Calculated properties

HSE06 run on CuAuI4 (copper gold iodide) in P4_2/m finished: unit cell volume = 485.2 Å³, number of atoms in the cell = 12, volume per atom = 40.43 Å³
r²SCAN run on Ag8Mg15Al8SnTe32 in I-4 finished: unit-cell volume (Z = 2) = 4173 Å³, volume per atom = 32.60 Å³
r²SCAN run on V-Fe-Rh-Zn compound VFeRhZn in F-43m finished: cell volume V = 204.6 Å³, number of formula units Z = 4
r2SCAN+rVV10 run on KAuF2 (potassium gold fluoride) in I4/mcm finished: conventional cell volume = 278.9 Å³, number of formula units Z = 4
PBE run on TlBiSSe in P4/mmm finished: unit cell volume = 110.3 Å³, number of formula units Z = 1
PBEsol run on WSnSi2O8 in I-4m2 finished: conventional cell volume = 258.8 Å³, number of formula units Z = 2
r²SCAN run on Zr-Ir-Pt-Ga compound Zr3Ir2PtGa3 in P-62m finished: unit-cell volume = 155.3 Å³, number of formula units Z = 1, volume per atom = 17.26 Å³
MS2 run on Sc-Pt-Ni-Sn compound ScPtNiSn in F-43m finished: unit cell volume = 259.6 Å³, number of formula units Z = 4, volume per atom = 16.22 Å³
r²SCAN run on orthoferrite SmFeO3 finished: unit cell volume = 232.4 Å³, number of formula units Z = 4
rigid-ion Morse (force field) run on Sc2O3 (scandium oxide) in R3m finished: cell volume V (hexagonal axes, Z = 3) = 189.8 Å³
r²SCAN run on Li8Sr8Mg2Ga8Al13SiN31 in P1 finished: cell volume V (Z = 1) = 847.7 Å³
r²SCAN run on Sr2HfS4 (strontium hafnium sulfide) in Pbam finished: cell volume = 349.9 Å³, number of formula units Z = 2
PBEsol run on Na2Ag2STe in P4mm finished: unit cell volume = 132.1 Å³, number of atoms in the cell = 6
PBEsol run on Ga2Al2NSb3 in P3m1 finished: volume of the unit cell (Z = 1) = 191.4 Å³
PBEsol run on SiGe3 in P-6m2 finished: volume of the conventional unit cell = 175.8 Å³, number of formula units Z = 2
PET-OMat-S (machine-learned potential) run on W4Cr2CN in P-3m1 finished: unit cell volume (Z = 1) = 102.2 Å³, volume per atom = 12.78 Å³